First-principles data

With optB88-vdW, we obtain for zincblende InAs (F-43m) a conventional cell volume of 236.1 Å³, a number of atoms in the cell of 8 and a volume per atom of 29.51 Å³. Calculations on galena (PbS) (Fm-3m) with PET-MAD-S 1.6 (machine-learned potential) yield a conventional cell volume of 214.2 Å³ and a number of formula units Z of 4. With HSE12s, we obtain for InCdSr (Imm2) a conventional cell volume (12 atoms) of 357.7 Å³. With DFT (r2SCAN), we obtain for NiAs-type CoSb a conventional cell volume of 66.96 Å³ and a number of formula units Z of 2. With CHGNet 0.3.0 (machine-learned potential), we obtain for Ca6La3SrBa2 (I4mm) a conventional cell volume (Z = 2) of 1084 Å³. Calculations on Al3Co5 (Im-3m) with DFT (r2SCAN) yield a conventional cell volume of 182.7 Å³ and a number of atoms in the cell of 16. With DFT (r2SCAN), we obtain for ScAuTe2 (P-3m1) a conventional cell volume (Z = 1) of 103.9 Å³. Calculations on YB3O6 (C2) with DFT (r2SCAN) yield a conventional cell volume of 236.8 Å³ and a number of formula units Z of 2. With DFT-PBE, we obtain for GaV2N MAX phase a conventional cell volume of 94.51 Å³ and a number of atoms in the cell of 8. Calculations on PdNi3PtLa (Imma) with DFT-PBEsol yield a conventional cell volume of 370.5 Å³ and a number of formula units Z of 4. With r2SCAN+rVV10, we obtain for Hf2TaS4Te2 (Cm) a conventional cell volume of 435.9 Å³, a number of atoms in the cell of 18 and a volume per atom of 24.22 Å³. With DFT (r2SCAN), we obtain for Rh2LaAs (Cmcm) a conventional cell volume of 310.7 Å³ and a number of formula units Z of 4. With r2SCAN+D4, we obtain for LiHTe (Ama2) a conventional cell volume (Z = 4) of 276.3 Å³. Calculations on cubic CsSnBr3 (Pm-3m) with DFT-PBE yield a conventional cell volume (Z = 1) of 206.2 Å³ and a volume per atom of 41.24 Å³. With DFT-PBEsol, we obtain for MgCdS2 (P3m1) a conventional cell volume of 94.65 Å³ and a number of formula units Z of 1. Calculations on InAuSe2 (R-3m) with DFT (r2SCAN) yield a conventional cell volume (hexagonal axes, 12 atoms) of 330.8 Å³. Calculations on AuSrH (P4/nmm) with hybrid DFT (HSE06) yield a conventional cell volume (6 atoms) of 124.1 Å³. Calculations on W3Si4Ge2 (Fmm2) with SevenNet-l3i5 (machine-learned potential) yield a conventional cell volume (36 atoms) of 513.4 Å³. Calculations on LiSiBO4 (I-4) with DFT (r2SCAN) yield a conventional cell volume of 131.6 Å³, a number of atoms in the cell of 14 and a volume per atom of 9.400 Å³. With DFT-PBE, we obtain for In2ClBr (Amm2) a conventional cell volume of 263.1 Å³, a number of formula units Z of 2 and a volume per atom of 32.88 Å³. With AM05, we obtain for Ca3MgRh4N4 (I-42m) a conventional cell volume of 362.2 Å³ and a number of atoms in the cell of 24. Calculations on Ni4RhBe4Si (P4/m) with DFT (r2SCAN) yield a conventional cell volume (10 atoms) of 95.50 Å³. Calculations on Hf4CN3 (C2/m) with SevenNet-0 (machine-learned potential) yield a conventional cell volume of 190.2 Å³, a number of atoms in the cell of 16 and a volume per atom of 11.89 Å³. Calculations on InAgSe2 (P3m1) with DFT (LDA) yield a conventional cell volume of 107.7 Å³, a number of atoms in the cell of 4 and a volume per atom of 26.93 Å³. Calculations on MgCaRb2Cl6 (P-3m1) with r2SCAN+rVV10 yield a conventional cell volume of 284.3 Å³, a number of formula units Z of 1 and a volume per atom of 28.43 Å³. Calculations on Sn2GaRh4Y (R-3m) with DFT (r2SCAN) yield a conventional cell volume (hexagonal axes, 24 atoms) of 409.7 Å³. With HSE12s, we obtain for Pt3ReY2Si4 (P-4m2) a conventional cell volume of 169.0 Å³ and a number of atoms in the cell of 10. With DFT-PBEsol, we obtain for gamma-Bi2Pt a conventional cell volume of 229.9 Å³ and a number of formula units Z of 3. Calculations on antiperovskite PbSr3O with DFT-PBEsol yield a conventional cell volume of 134.0 Å³ and a number of formula units Z of 1. With DFT-PBEsol, we obtain for Sn2Ga3IrScY2 (Amm2) a conventional cell volume of 368.2 Å³ and a number of formula units Z of 2. Calculations on Al2PdNi5 (I4/mmm) with EAM (force field) yield a conventional cell volume of 206.1 Å³ and a number of atoms in the cell of 16. With DFT-PBE, we obtain for HfCa4O6 (R-3c) a conventional cell volume (hexagonal axes, 66 atoms) of 927.3 Å³.